First-principles data

PBEsol run on Ta4AlC3 MAX phase finished: unit cell volume = 201.6 Å³, number of formula units Z = 2, volume per atom = 12.60 Å³